Calculated properties

formula	space group	system	functional	remark	result
In₄CuEu	Cmcm, orthorhombic	-	r2SCAN meta-GGA	-	net magnetic moment 0.00 μB per atom
LaAlY2Ag4	P4/mmm	1 + 1 superlattice	mBEEF	doubtful: it includes the strain energy of another functional's geometry	formation energy -0.29 eV per atom
hexagonal yttrium orthoferrite	P6₃cm, hexagonal	-	HSE06, on the structure from r2SCAN+U	-	electronic permittivity 4.45
OsI₂F₂	Cmmm, orthorhombic	-	r2SCAN+rVV10 shifted to the HSE06 gap	-	calculated onset above band gap 0.04 eV; onset of direct absorption at 10 per μm 2.35 eV; direct absorption at 589 nm 3.7 per μm; efficiency of an ideal solar cell 0.5 μm thick by direct absorption 27.2 %